Simulation summary

We ran r²SCAN on W3B2 (space group Cmmm) and found that its unit-cell volume is 115.2 Å³, its number of atoms in the cell is 10 and its volume per atom is 11.52 Å³.
We ran r2SCAN+D4 on Bi2HgO4 (space group C2/m) and found that its unit-cell volume is 240.7 Å³ and its number of formula units Z is 2.
We ran HSE on Al4Rh2O9 (space group P-3c1) and found that its unit-cell volume (30 atoms) is 274.2 Å³.
When TiNb2Si6 (space group C222) is calculated with GGA-PBEsol, the unit-cell volume (18 atoms) is 255.6 Å³ and the volume per atom is 14.20 Å³.
We ran PET-OMat-S (machine-learned potential) on Pb2Zn6Se4Te3S (space group Fmm2) and found that its unit-cell volume is 1847 Å³ and its number of formula units Z is 4.
When indium titanium selenide (InTi4Se8) (space group R-3m) is calculated with r2SCAN+rVV10, the unit-cell volume (hexagonal axes, 39 atoms) is 931.7 Å³.
When B1 CsCl is calculated with GGA-PBEsol, the unit-cell volume is 328.8 Å³ and the number of formula units Z is 4.
When L12 AuPd3 is calculated with EAM (force field), the unit-cell volume (4 atoms) is 61.09 Å³.